lithium iron(III) pyrophosphate (LiFeP2O7) (space group P21), at 600 kelvin by r²SCAN+U => phonon thermal conductivity 2.2 W/(m K), isotope-pure lattice thermal conductivity (LTC) 2.2 W/(m K), κ_L at 100 nm grain size 1.8 W/(m K), lattice component of thermal diffusivity 0.71 mm²/s, volumetric heat capacity at constant volume 3.03 MJ/(m³ K), heat-capacity-weighted anharmonic linewidth-to-frequency ratio in percent 4.6
Ca4HgPb2 (space group R-3m) by PET-MAD-S 1.6 (machine-learned potential) => isotropic shear modulus μ (Hill approximation) 23.00 GPa, E_VRH 55.47 GPa, stiffness matrix element C11 62.35 GPa, stiffness matrix element C12 16.31 GPa, stiffness matrix element C13 15.62 GPa, stiffness matrix element C33 63.04 GPa
MgMoPt6 (space group P4/mmm), neutral platinum monovacancy (V(Pt)) (next to 4 Mo and 8 Pt), 32-atom supercell by r2SCAN => density of electronic states g(E) within roughly 0.4 eV on either side of the Fermi level 0.633 states/eV per atom
ScCrPt4Ga2 (space group P4/mmm) by r2SCAN => theoretical E_gap 0.0 eV
BaS3O9 (space group P21) by r2SCAN => ε(0) 6
Ca3Ge2As4 (space group P21/c), Se on As's site, site 4e at 0.0 0.56 0.75 by HSE06 (remark: further charges may be stable) => ε(+1/-1) − E_v 1.11 eV, E_c − ε(+1/-1) 0.11 eV
Cs2OsO2F4 (space group I4/mmm) by r2SCAN => splitting of the top two valence bands 2.22 eV
Mg2TeS (space group R3m), holes by r²SCAN + SOC => Seebeck coefficient α for a doping density of 1e+18/cm³ at 600 K 569 μV K⁻¹, Seebeck coefficient α for a doping density of 1e+19/cm³ at 600 K 371 μV K⁻¹, Seebeck coefficient α for a doping density of 1e+20/cm³ at 600 K 177 μV K⁻¹, Seebeck coefficient α for a doping density of 1e+21/cm³ at 600 K 43 μV K⁻¹
Ba2Bi2O2Te3 (space group C2/m) by r²SCAN+rVV10 => rms displacement of Ba along the a axis at 298 K 0.109 angstrom, √⟨u_b²⟩ of Ba at 298 K 0.104 angstrom, u_rms of Ba along c at 298 K 0.109 angstrom, rms displacement of Bi along the a axis at 298 K 0.114 angstrom, √⟨u_b²⟩ of Bi at 298 K 0.105 angstrom, u_rms of Bi along c at 298 K 0.100 angstrom
BaPo(BO3)2 (space group R-3) by r2SCAN => electron mass m* in the basal (ab) plane 0.70 mₑ, electron effective mass along c 1.4 mₑ
Mo2Si3C5 (space group R3m), +1% isotropic strain within the (0001) plane by PET-OMat-S (machine-learned potential) (remark: without LO-TO splitting) => highest-frequency Γ mode without LO–TO splitting 813 1/cm
monoclinic strontium metaniobate(10-1) slab, top layer O (out of Nb2O), then O, O, O, 2 Nb (out of Nb2O) and O, from the bulk band edges by HSE06 => conduction band minimum below the vacuum level 4.3 eV
Li3ScTiV3Co5Ge5 (space group Cm) by r²SCAN+rVV10 => volume per atom 13 Å³ per atom
MgGaAl2 (space group P4/mmm) by r2SCAN => theoretical E_gap 0.0 eV
Gd5Au2Sb (space group I4/mcm) by r2SCAN => plasma energy ħω_p 2.18 eV, root-mean-square Fermi velocity 2.35 ×10⁵ m/s, ρλ 27.4 ×10⁻¹⁶ Ω m², lowest Drude plasma frequency 1.65 eV, largest principal value of ω_p 2.40 eV, electrical resistivity times electron mean free path (ρ·λ) for transport along the best axis 23.9 ×10⁻¹⁶ Ω m²
TeO2 (space group Cmc21) by r²SCAN+rVV10 => theoretical E_gap 1.9 eV [lab value: TeO2 (amorphous): optical gap 3.79 eV (bulk glass)]
La2RhSe (space group R-3m) by PBEsol => density of electronic states g(E) within roughly 0.2 eV on either side of the Fermi level 0.569 states/eV per atom, average Fermi velocity 4.381 10⁵ m/s, isotropic shear modulus μ (Hill approximation) 30.21 GPa, E_VRH 79.67 GPa, stiffness matrix element C11 112.3 GPa, stiffness matrix element C12 46.60 GPa
ordered In1.2Ga0.8Te5 (space group P4/m) by r²SCAN+rVV10 => bulk modulus K 23 GPa
Sr2MgRh3As4 (space group P-4m2) by r2SCAN => Rh 4d PDOS per atom integrated over occupied states 8.5, occupied Rh 4d band center relative to the Fermi level -2.49 eV, As 4s PDOS per atom integrated over occupied states 1.7, occupied As 4s band center relative to the Fermi level -11.44 eV, As 4p PDOS per atom integrated over occupied states 3.9, occupied As 4p band center relative to the Fermi level -3.57 eV
KLaIn2Br6 (space group R3), on the lattice of KYIn2Br6 by r2SCAN => softest optical mode frequency at q = 0 (negative if unstable) 31.55 1/cm, mean electronic dielectric constant ε_∞ 3.608, directionally averaged long-wavelength refractive index 1.899, extraordinary minus ordinary refractive index -0.044
Ag3NbSe2S2 (space group Cmm2), fluorine-on-sulfur substitution (F(S)) by HSE06 => ε(+1/0) − E_v 1.22 eV, E_c − ε(+1/0) 1.07 eV, ε(0/-1) − E_v 1.91 eV, E_c − ε(0/-1) 0.38 eV
ScInSe2 (space group R-3m), on the lattice of DyInSe2 by PBEsol => isotropic shear modulus μ (Hill approximation) 21.32 GPa, E_VRH 52.22 GPa, stiffness matrix element C11 59.40 GPa, stiffness matrix element C12 13.80 GPa, stiffness matrix element C13 19.32 GPa, stiffness matrix element C33 61.67 GPa
K3SnF7 (space group Cm) by r2SCAN => V_zz(Sn) 2.56 ×10²¹ V/m², electric field gradient asymmetry η at the tin nucleus 0.74
BaNi3Si2 (space group C2/m) by HSE06 => theoretical E_gap 0.0 eV
Nb5Te4/Si(100) contact by r2SCAN => energy per unit interface area 0.73 J/m2
SrNiGe2(010) slab (space group Cmcm), top layer Ge, then Sr by r2SCAN => average surface stress (f_xx + f_yy)/2 (positive in tension) -1.6 N/m
Rb3NpF6 (space group C2) by r2SCAN => minimum Np–F interatomic distance 2.30 angstrom, minimum Rb–F interatomic distance 2.71 angstrom
La4Si2O7Se3 (space group I41/amd) by r²SCAN with HSE06 band edges (remark: only lower bounds) => p-type limit of E_F − E_V 0.30 eV, E_C − E_F at the n-type dopability limit 0.76 eV
FeAlGe (space group I4mm) by r2SCAN => density of electronic states g(E) within roughly 0.2 eV on either side of the Fermi level 0.187 states/eV per atom, average Fermi velocity 5.591 10⁵ m/s, DOS spin polarization near E_F 99.99 %, isotropic shear modulus μ (Hill approximation) 90.65 GPa, E_VRH 227.2 GPa, stiffness matrix element C11 222.0 GPa
amorphous In52Sn48 oxide by r²SCAN+rVV10 (remark: a learned potential made the glass; this method failed its lab check; its conductivities tend to be low) => κ_AF at 300 K 0.778 W/(m K), heat diffusivity at 300 K 0.316 mm²/s
V2RuRh3 (space group P2/m), 99Ru Mössbauer parameters by r2SCAN => Ru Mössbauer isomer shift with respect to ruthenium metal 0.00 mm/s, quadrupolar coupling constant at the Ru nucleus -0.24 mm/s, V_zz(Ru) -3.16 ×10²¹ V/m², electric field gradient asymmetry η at the ruthenium nucleus 0.54
Sc2RuAu (space group P4/mmm) by RPA@r²SCAN => relative energy vs. Fm-3m ordering -75.56 meV per atom